crystal; space group; case; functional; result
monoclinic SnIn2BiTe4; P2/m, #10; 119Sn Mössbauer spectrum; r2SCAN+rVV10; "δ(Sn) relative to CaSnO3 or SnO2 3.38 mm/s; Sn Mössbauer ΔEQ -0.02 mm/s"
tetragonal Pt9WMg2; P4/mmm, #123; -; r²SCAN; maximum ρλ over the transport axes 30.0 ×10⁻¹⁶ Ω m²
C5H9Cl2N3; P21/c; -; r2SCAN+rVV10; heat of formation -0.2 eV per atom
orthorhombic Sn2Mn3; Pnma, #62; -; PBEsol; "300 K current-weighted mean free path of conduction electrons 2.9 nm; conductivity spin polarization (σ_maj − σ_min)/(σ_maj + σ_min) 62 %"
triclinic InB3SbAs3; P1, #1; -; PET-OMat-S (machine-learned potential); heat of formation 0.3 eV per atom
trigonal Al6N5P; P31m, #157; +1.2% equibiaxial strain in (0001); PET-OMAD-S (machine-learned potential); "average lattice thermal conductivity at 300 K 59.62 W/m-K; 300 K lattice thermal conductivity (LTC) transverse to the c axis 56.70 W/m-K; c-axis lattice thermal conductivity at 300 K 65.45 W/m-K; isotropic average of the lattice thermal conductivity tensor at 300 K in the absence of isotopic disorder 59.64 W/m-K"
tetragonal Ir2NbHf; P4/mmm, #123; -; r²SCAN; "interband contribution to ε2 at 3 eV 24; interband contribution to ε2 at 5 eV 14"
monoclinic Sn6NiCo; C2/m, #12; 119Sn Mössbauer spectrum; r²SCAN; average isomer shift relative to CaSnO3 or SnO2 2.13 mm/s